{"compound": "Sc4GeS3", "space_group": "I4/mmm, no. 139", "method": "r2SCAN+rVV10", "unit cell volume (16 atoms) [Å³]": 293.8}
{"compound": "CoTi", "space_group": "Pm-3m, no. 221", "method": "LDA", "remark": "doubtful", "unit cell volume (Z = 1) [Å³]": 24.41}
{"compound": "Ba2AlBiO6", "space_group": "Fm-3m", "method": "PBEsol", "unit cell volume (Z = 4) [Å³]": 533.1}
{"compound": "tetragonal PtS", "method": "PBEsol", "unit-cell volume [Å³]": 73.21, "number of formula units Z": 2}
{"compound": "Co2Pt2Cu", "space_group": "Imm2", "method": "PET-OMat-S (machine-learned potential)", "unit cell volume [Å³]": 131.9, "number of atoms in the cell": 10}
{"compound": "GaAu2Ti", "space_group": "P4/mmm, no. 123", "method": "r2SCAN", "unit-cell volume (Z = 1) [Å³]": 67.65}
{"compound": "Al2FeMn", "space_group": "Fm-3m, no. 225", "method": "PBEsol", "volume of the conventional unit cell (16 atoms) [Å³]": 192.0, "volume per atom [Å³]": 12.00}
{"compound": "Al5InPSb5", "space_group": "P3m1, no. 156", "method": "PET-OMat-S (machine-learned potential)", "cell volume (12 atoms) [Å³]": 354.1}
{"compound": "Zn4HgS5", "space_group": "R3m, no. 160", "method": "SevenNet-0 (machine-learned potential)", "conventional cell volume (hexagonal axes) [Å³]": 644.3, "number of atoms in the cell": 30}
{"compound": "Sn2Sr4Sb3P", "space_group": "Cm, no. 8", "method": "HSE06", "unit cell volume [Å³]": 665.9, "number of formula units Z": 2}
{"compound": "WMgCaBaN4", "space_group": "P21/m, no. 11", "method": "r2SCAN", "unit cell volume [Å³]": 248.2, "number of atoms in the cell": 16, "volume per atom [Å³]": 15.51}
{"compound": "MnAgF3", "space_group": "Pm-3m, no. 221", "method": "SCAN", "unit cell volume [Å³]": 67.60, "number of atoms in the cell": 5}
{"compound": "Hg2BeMgTe4", "space_group": "P3m1, no. 156", "method": "PET-MAD-S 1.6 (machine-learned potential)", "unit-cell volume (Z = 1) [Å³]": 254.8, "volume per atom [Å³]": 31.85}
{"compound": "Zn3Mo", "space_group": "Pm-3m, no. 221", "method": "r2SCAN", "cell volume V [Å³]": 55.96, "number of atoms in the cell": 4}
{"compound": "SO2", "space_group": "Aea2", "method": "rev-vdW-DF2", "cell volume V (12 atoms) [Å³]": 207.2, "volume per atom [Å³]": 17.27}
{"compound": "SnCoAu2", "space_group": "Fm-3m, no. 225", "method": "rev-vdW-DF2", "remark": "not the ground state", "unit cell volume [Å³]": 276.1, "number of atoms in the cell": 16, "volume per atom [Å³]": 17.26}
{"compound": "Y2MnBBi", "space_group": "C2/m, no. 12", "method": "r2SCAN+rVV10", "cell volume (40 atoms) [Å³]": 844.0}
{"compound": "ZnPtTi", "space_group": "P63/mmc, no. 194", "method": "r2SCAN", "conventional cell volume [Å³]": 88.86, "number of formula units Z": 2}
{"compound": "Sn2Si5C5", "space_group": "Cm, no. 8", "method": "PBEsol", "unit cell volume (24 atoms) [Å³]": 434.0, "volume per atom [Å³]": 18.08}
{"compound": "Cs2SnCl4Br2", "space_group": "I4/mmm", "method": "PBEsol", "unit cell volume (Z = 2) [Å³]": 580.9}
{"compound": "MoMg2O5", "space_group": "C2/c, no. 15", "method": "PBE", "volume of the unit cell [Å³]": 578.6, "number of formula units Z": 4, "volume per atom [Å³]": 18.08}
{"compound": "WC-type MoC", "method": "MACE-MPA-0 (machine-learned potential)", "unit cell volume [Å³]": 20.56, "number of atoms in the cell": 2, "volume per atom [Å³]": 10.28}
{"compound": "Cd3Zn2Sc6Si", "space_group": "Amm2, no. 38", "method": "r2SCAN", "unit cell volume (24 atoms) [Å³]": 479.5, "volume per atom [Å³]": 19.98}
{"compound": "Rh4Ge3Te5", "space_group": "R3, no. 146", "method": "r2SCAN", "unit cell volume (hexagonal axes) [Å³]": 742.7, "number of formula units Z": 3}